Au3Li7 (C2/m) | DFT (PBEsol) | lowest ω_opt(Γ) (< 0 if imaginary) 33.24 1/cm
RbLiCdSe2 (I-4m2) | DFT (PBEsol) | lowest ω_opt(Γ) (< 0 if imaginary) 52.84 1/cm | relative permittivity ε_r (electronic contribution, averaged over directions) 5.330 | zero-frequency electronic refractive index (directional average) 2.309
TiNbC2 (R3m) | DFT (PBEsol) | lowest ω_opt(Γ) (< 0 if imaginary) 200.8 1/cm
CsCdAs (P4/nmm) | DFT (PBEsol) | lowest ω_opt(Γ) (< 0 if imaginary) 37.03 1/cm | lattice thermal conductivity at 300 K, averaged over x, y and z 1.754 W/m·K | κ_ph(300 K) perpendicular to the c axis 2.329 W/m·K | lattice thermal conductivity (κ_xx + κ_yy + κ_zz)/3 at 300 K with one isotope per element 1.758 W/m·K
RuCu2Ag (F-43m) | DFT (r2SCAN) | lowest ω_opt(Γ) (< 0 if imaginary) 142.1 1/cm
YScO4 (Cm), (010) plane strained biaxially by +2%, remaining dimensions unchanged | DFT (PBEsol) | lowest ω_opt(Γ) (< 0 if imaginary) 156.7 1/cm | relative permittivity ε_r (electronic contribution, averaged over directions) 4.572 | zero-frequency electronic refractive index (directional average) 2.138
wurtzite MgTe | hybrid DFT (HSE06) | lowest ω_opt(Γ) (< 0 if imaginary) 41.29 1/cm
VTi2SiC4 (P3m1), lattice fixed to that of TaTi2SiC4 | MACE-MPA-0 (machine-learned potential) | lowest ω_opt(Γ) (< 0 if imaginary) 95.75 1/cm
beta-CoGa, shear strain of +6.75% between the [001] and [110] directions | DFT (r2SCAN) | lowest ω_opt(Γ) (< 0 if imaginary) 204.4 1/cm
Ta5C2Ge2Sn (R3m) | DFT (r2SCAN) | lowest ω_opt(Γ) (< 0 if imaginary) -46.49 1/cm
ordered In0.5Ga0.5Se (P3m1), at p = 0.5 GPa | rVV10 | lowest ω_opt(Γ) (< 0 if imaginary) 21.08 1/cm
BaMgIn3 (I-4m2), (001) biaxial strain, ε = -1% | DFT (r2SCAN) | lowest ω_opt(Γ) (< 0 if imaginary) 51.79 1/cm
RbLi2Sb (Fm-3m) | hybrid DFT (HSE06) | lowest ω_opt(Γ) (< 0 if imaginary) 91.63 1/cm
La3Pd2CuAl3 (P-62m) | DFT (PBEsol) | lowest ω_opt(Γ) (< 0 if imaginary) 76.96 1/cm
ordered Sr0.5Ca0.5I2 (P2/m), (100) plane strained biaxially by +2%, remaining dimensions unchanged | HSE06+D3 | lowest ω_opt(Γ) (< 0 if imaginary) 33.99 1/cm
cubic ZrAl3, at p = 3 GPa | DFT (PBEsol) | lowest ω_opt(Γ) (< 0 if imaginary) 224.2 1/cm